Q: What does DFT-r2SCAN give for Ta2NiRuSn2 in I-42d (at 300 K)?
A: The Λ_median of heat-carrying phonons is 95 nm, the median group velocity of heat-carrying phonons is 2.6 km/s and the median lifetime of heat-carrying phonons is 29 ps.

Q: What does r2SCAN+rVV10 give for CaIn₂P₂ in R3̄m, rhombohedral (300 K)?
A: The Λ_median of heat-carrying phonons is 87 nm, the median group velocity of heat-carrying phonons is 2.5 km/s and the median lifetime of heat-carrying phonons is 31 ps.

Q: What does r2SCAN+U give for Y2FeSbO7 in Imma (at 300 K)?
A: The Λ_median of heat-carrying phonons is 18 nm, the median group velocity of heat-carrying phonons is 3.7 km/s and the median lifetime of heat-carrying phonons is 2.9 ps.

Q: What does DFT-r2SCAN give for BaMnRhO6 in P312 (at 300 K)?
A: The Λ_median of heat-carrying phonons is 15 nm, the median group velocity of heat-carrying phonons is 2.5 km/s and the median lifetime of heat-carrying phonons is 6.8 ps.